First-principles data

r2SCAN gives CeRh₂As₂ [P4/nmm] a 5d-projected electron count per Ce site in the occupied bands of 2.2, an occupied Ce 5d band center relative to the Fermi level of -2.82 eV, a 4f-projected electron count per Ce site in the occupied bands of 1.2, an occupied Ce 4f band center relative to the Fermi level of -0.51 eV, a 4d-projected electron count per Rh site in the occupied bands of 8.3 and an occupied Rh 4d band center relative to the Fermi level of -3.01 eV.
r²SCAN+rVV10 predicts that C10H12N2OS2 [P-1] has a 2p-projected electron count per N site in the occupied bands of 3.2, a band center ε_2p − E_VBM of occupied N states of -5.62 eV, a 3p-projected electron count per S site in the occupied bands of 4.0 and a band center ε_3p − E_VBM of occupied S states of -2.38 eV.
r2SCAN gives Ti10Ge3Si3 [P-62m] a 3d-projected electron count per Ti site in the occupied bands of 3.0, an occupied Ti 3d band center relative to the Fermi level of -1.66 eV, a 4s-projected electron count per Ge site in the occupied bands of 1.4, an occupied Ge 4s band center relative to the Fermi level of -9.26 eV, a 4p-projected electron count per Ge site in the occupied bands of 3.2 and an occupied Ge 4p band center relative to the Fermi level of -3.16 eV.
r2SCAN gives K₃CeF₇ [Cm] a 3p-projected electron count per K site in the occupied bands of 6.0, a band center ε_3p − E_VBM of occupied K states of -9.19 eV, a 5d-projected electron count per Ce site in the occupied bands of 1.2, a band center ε_5d − E_VBM of occupied Ce states of -1.80 eV, a 4f-projected electron count per Ce site in the occupied bands of 0.8 and a band center ε_4f − E_VBM of occupied Ce states of -0.84 eV.
r2SCAN predicts that HfNbMoIr [F4̄3m] has a 5d-projected electron count per Ir site in the occupied bands of 7.8 and an occupied Ir 5d band center relative to the Fermi level of -3.96 eV.
r²SCAN+rVV10 predicts that C4H16Cl4N2O2Pd [P21/c] has a 2p-projected electron count per N site in the occupied bands of 3.6, a band center ε_2p − E_VBM of occupied N states of -7.70 eV, a 1s-projected electron count per H site in the occupied bands of 0.5, a band center ε_1s − E_VBM of occupied H states of -6.38 eV, a 4d-projected electron count per Pd site in the occupied bands of 8.8 and a band center ε_4d − E_VBM of occupied Pd states of -1.41 eV.
r²SCAN+rVV10 gives C₁₄H₈Cl₂N₂O₄ [P1̄] a 2p-projected electron count per C site in the occupied bands of 2.5, a band center ε_2p − E_VBM of occupied C states of -5.57 eV, a 1s-projected electron count per H site in the occupied bands of 0.6, a band center ε_1s − E_VBM of occupied H states of -6.49 eV, a 2p-projected electron count per O site in the occupied bands of 4.6 and a band center ε_2p − E_VBM of occupied O states of -4.55 eV.
r2SCAN gives Mn₃Ga₂Al [Cmmm] a 3p-projected electron count per Al site in the occupied bands of 2.4 and an occupied Al 3p band center relative to the Fermi level of -3.85 eV.
r2SCAN predicts that Ni₉Rh₂Cu [P4/mmm] has a 3d-projected electron count per Ni site in the occupied bands of 8.8, an occupied Ni 3d band center relative to the Fermi level of -2.29 eV, a 4d-projected electron count per Rh site in the occupied bands of 8.4, an occupied Rh 4d band center relative to the Fermi level of -3.19 eV, a 3d-projected electron count per Cu site in the occupied bands of 9.7 and an occupied Cu 3d band center relative to the Fermi level of -3.00 eV.
r²SCAN+U gives TlInNpCl₆ [P4₂nm] a 6d-projected electron count per Np site in the occupied bands of 2.1, a 5f-projected electron count per Np site in the occupied bands of 3.8, a band center ε_5f − E_VBM of occupied Np states of -1.79 eV, a 3p-projected electron count per Cl site in the occupied bands of 5.3 and a band center ε_3p − E_VBM of occupied Cl states of -2.64 eV.
r2SCAN predicts that La₆Ir₂PtAu₃ [C2/m] has a 5d-projected electron count per La site in the occupied bands of 2.0, an occupied La 5d band center relative to the Fermi level of -2.65 eV, a 4f-projected electron count per La site in the occupied bands of 0.2, an occupied La 4f band center relative to the Fermi level of -2.38 eV, a 5d-projected electron count per Ir site in the occupied bands of 8.0 and an occupied Ir 5d band center relative to the Fermi level of -2.60 eV.
r2SCAN predicts that Y₆CoRh₅ [Cmmm] has a 4d-projected electron count per Y site in the occupied bands of 2.0, an occupied Y 4d band center relative to the Fermi level of -2.35 eV, a 3d-projected electron count per Co site in the occupied bands of 7.8, an occupied Co 3d band center relative to the Fermi level of -1.80 eV, a 4d-projected electron count per Rh site in the occupied bands of 8.4 and an occupied Rh 4d band center relative to the Fermi level of -2.44 eV.
r2SCAN predicts that RbMgPO₄ [Pnma] has a 4p-projected electron count per Rb site in the occupied bands of 6.0, a band center ε_4p − E_VBM of occupied Rb states of -8.99 eV, a 3p-projected electron count per P site in the occupied bands of 1.0, a band center ε_3p − E_VBM of occupied P states of -4.62 eV, a 2p-projected electron count per O site in the occupied bands of 5.2 and a band center ε_2p − E_VBM of occupied O states of -2.34 eV.
r2SCAN predicts that NbFeB₄ [Pbam] has a 4d-projected electron count per Nb site in the occupied bands of 4.0, an occupied Nb 4d band center relative to the Fermi level of -4.39 eV, a 3d-projected electron count per Fe site in the occupied bands of 6.8, an occupied Fe 3d band center relative to the Fermi level of -2.64 eV, a 2p-projected electron count per B site in the occupied bands of 2.6 and an occupied B 2p band center relative to the Fermi level of -6.09 eV.
r²SCAN+rVV10 gives K2Cu2PaTe4 [C2/m] a 3p-projected electron count per K site in the occupied bands of 6.0, a band center ε_3p − E_VBM of occupied K states of -14.87 eV, a 3d-projected electron count per Cu site in the occupied bands of 9.8, a band center ε_3d − E_VBM of occupied Cu states of -2.42 eV, a 6d-projected electron count per Pa site in the occupied bands of 2.6 and a 5f-projected electron count per Pa site in the occupied bands of 1.9.
r²SCAN+rVV10 predicts that Cs₂KAlSb₂ [Ibam] has a 5p-projected electron count per Cs site in the occupied bands of 6.0, a band center ε_5p − E_VBM of occupied Cs states of -9.72 eV, a 3p-projected electron count per K site in the occupied bands of 6.0, a band center ε_3p − E_VBM of occupied K states of -14.82 eV, a 3p-projected electron count per Al site in the occupied bands of 2.0 and a 5s-projected electron count per Sb site in the occupied bands of 1.6.
r2SCAN predicts that Sc2Fe5GeB2 [P4/mbm] has a 4p-projected electron count per Ge site in the occupied bands of 3.2, an occupied Ge 4p band center relative to the Fermi level of -3.96 eV, a 2p-projected electron count per B site in the occupied bands of 2.7 and an occupied B 2p band center relative to the Fermi level of -3.98 eV.
r2SCAN gives Sc₃NiIr₂ [P4/mmm] a 3d-projected electron count per Sc site in the occupied bands of 1.9, an occupied Sc 3d band center relative to the Fermi level of -2.74 eV, a 3d-projected electron count per Ni site in the occupied bands of 8.9, an occupied Ni 3d band center relative to the Fermi level of -2.05 eV, a 5d-projected electron count per Ir site in the occupied bands of 8.1 and an occupied Ir 5d band center relative to the Fermi level of -3.11 eV.
r²SCAN+rVV10 gives BaErAgSe₃ [Cmcm] a 4d-projected electron count per Ag site in the occupied bands of 9.8, a band center ε_4d − E_VBM of occupied Ag states of -4.06 eV, a 5p-projected electron count per Ba site in the occupied bands of 6.0, a band center ε_5p − E_VBM of occupied Ba states of -12.93 eV, a 5d-projected electron count per Er site in the occupied bands of 1.9 and a 4p-projected electron count per Se site in the occupied bands of 5.0.
r²SCAN+rVV10 gives C₉H₁₈Cl₄N₃O₂P₃ [P1̄] a 2p-projected electron count per O site in the occupied bands of 4.7, a band center ε_2p − E_VBM of occupied O states of -3.87 eV, a 2p-projected electron count per N site in the occupied bands of 4.3, a band center ε_2p − E_VBM of occupied N states of -2.44 eV, a 3p-projected electron count per Cl site in the occupied bands of 5.2 and a band center ε_3p − E_VBM of occupied Cl states of -2.58 eV.
r2SCAN predicts that NiAuAl [I4mm] has a 3d-projected electron count per Ni site in the occupied bands of 9.0, an occupied Ni 3d band center relative to the Fermi level of -1.72 eV, a 5d-projected electron count per Au site in the occupied bands of 9.6, an occupied Au 5d band center relative to the Fermi level of -5.41 eV, a 3p-projected electron count per Al site in the occupied bands of 2.5 and an occupied Al 3p band center relative to the Fermi level of -4.64 eV.
r2SCAN gives Pt₂AuZn₅ [I4/mmm] a 5d-projected electron count per Pt site in the occupied bands of 9.4, an occupied Pt 5d band center relative to the Fermi level of -3.47 eV, a 5d-projected electron count per Au site in the occupied bands of 9.8, an occupied Au 5d band center relative to the Fermi level of -5.29 eV, a 3d-projected electron count per Zn site in the occupied bands of 10 and an occupied Zn 3d band center relative to the Fermi level of -7.75 eV.
r²SCAN+rVV10 predicts that LaTh₃As₄ [Cmmm] has a 4s-projected electron count per As site in the occupied bands of 1.4, an occupied As 4s band center relative to the Fermi level of -10.92 eV, a 4p-projected electron count per As site in the occupied bands of 3.7 and an occupied As 4p band center relative to the Fermi level of -3.06 eV.
r2SCAN gives Ba₂CdZnAs₂F₂ [P4̄m2] a 5p-projected electron count per Ba site in the occupied bands of 6.0, a band center ε_5p − E_VBM of occupied Ba states of -13.15 eV, a 4d-projected electron count per Cd site in the occupied bands of 10, a band center ε_4d − E_VBM of occupied Cd states of -8.78 eV, a 3d-projected electron count per Zn site in the occupied bands of 10 and a band center ε_3d − E_VBM of occupied Zn states of -7.13 eV.